Simulation summary

Q: What does r2SCAN give for SrAu<sub>2</sub> (#74)?
A: The avg. Bader charge (Sr) is 1.45 e and the avg. Bader charge (Au) is -0.73 e.

Q: What does r2SCAN give for ThNi<sub>2</sub>H<sub>2</sub> (#191)?
A: The avg. Bader charge (Th) is 1.74 e, the avg. Bader charge (Ni) is -0.46 e and the avg. Bader charge (H) is -0.41 e.

Q: What does r2SCAN+rVV10 give for Cs<sub>3</sub>Rb<sub>3</sub>BaI<sub>8</sub> (#166)?
A: The avg. Bader charge (Cs) is 0.82 e, the avg. Bader charge (Rb) is 0.83 e, the avg. Bader charge (Ba) is 1.50 e and the avg. Bader charge (I) is -0.81 e.

Q: What does r2SCAN give for CaTi<sub>2</sub>S<sub>4</sub> (#12)?
A: The avg. Bader charge (Ca) is 1.51 e, the avg. Bader charge (Ti) is 1.72 e and the avg. Bader charge (S) is -1.24 e.